Calculated properties

MgCdSi2P4 in I-4, C on P's site by r²SCAN with HSE06 band edges (remark: further charges may be stable) → (0/1-) charge transition level above the VBM 0.28 eV, (0/1-) charge transition level below the CBM 1.83 eV